Simulation summary

## CaScAu4 in P4/mmm
r²SCAN results
bulk elastic modulus: 98 GPa

## PdS (palladium monosulfide) in P4$_{2}$/mmc, #131
r²SCAN results
bulk elastic modulus: 111 GPa